DFT results

## RuAsSe (space group P21/c)
r2SCAN+rVV10 results
volume: 17.5 Å³/atom

## K1 O2 Sc1 (space group Pna2$_1$, No. 33)
DFT-r2SCAN results
computed band gap: 4.24 eV

## Ba1 Ga1 H1 Sn1 (space group P3m1, No. 156)
r2SCAN with independent particles and r2SCAN's gap, at long wavelengths results
long-wave birefringence by independent particles: 0.955
long-wave refractive index by independent particles: 3.96

## Nd1 Sr2 Zn6 (space group Imma, No. 74)
DFT-r2SCAN results
density: 5.60 g/cm³
states at Fermi level: 0.782 per eV per atom

## Na1 Si1 Sn1 (space group P4/nmm, No. 129), same cell size and shape as NaAlSi
PW91 results
density of states within about 0.2 eV of the Fermi level: 0.417 states/eV per atom

## rock salt LaS (space group Fm$\bar{3}$m, No. 225), +2% (001) biaxial strain
DFT-r2SCAN results
density of states within about 0.2 eV of the Fermi level: 0.589 states/eV per atom
mean Fermi velocity: 6.828 10⁵ m/s
Drude plasma energy (mean over directions): 5.637 eV
Drude plasma energy (in the basal plane): 5.545 eV
Drude plasma energy (along c): 5.817 eV
resistivity times mean free path, ρλ (mean over directions): 11.69 10⁻¹⁶ Ω m²

## As1 Ba1 Cu1 (space group P6$_3$/mmc, No. 194)
DFT-PBE results
density: 5.98 g/cm³
energy above competing phases: -51 meV/atom
cohesive energy: 3.57 eV/atom
states at Fermi level: 0.09 per eV per atom

## Fe1 Ni1 Se4 (space group P2$_1$/c, No. 14), transition: Néel
r2SCAN fit to orders, Monte Carlo results
Néel temperature by the fit to orders: 507 K

## SnBrCl (space group Amm2)
optB86b-vdW results
density: 4.76 g/cm³
energy above competing phases: 18 meV/atom

## As2 La1 Ru2 (space group I4/mmm, No. 139)
DFT-PBE results
density: 8.48 g/cm³
energy above competing phases: -16 meV/atom
cohesive energy: 5.49 eV/atom
states at Fermi level: 0.51 per eV per atom

## RbTlO2 (space group R-3m)
GW (G0W0 from PBE) results
computed band gap: 1.79 eV

## Mg1 Se2 Zn1 (space group P3m1, No. 156), +2% (0001) biaxial strain
HSE06@PBE results
computed band gap: 2.42 eV

## K1 N4 O2 Re3 (space group Cm, No. 8)
r2SCAN+rVV10 results
shear modulus: 34 GPa
Young's modulus: 89 GPa

## Nb1 Ta3 (space group P4/mmm, No. 123), same cell size and shape as NbMo$_3$
DFT-PBEsol results
mean distance to the nearest neighbour: 2.738 Å
mean distance from the Ta site to its 8 nearest neighbours: 2.738 Å

## Hg1 Mg1 Se2 (space group P$\bar{4}$m2, No. 115), same cell size and shape as MgCdSe$_2$
DFT-PBEsol results
bulk modulus: 52 GPa

## MnV2O7 (space group P21/c), element: Li
r2SCAN+U results
mean voltage of filling it with Li: 3.51 V
capacity on filling it with Li: 190 mAh/g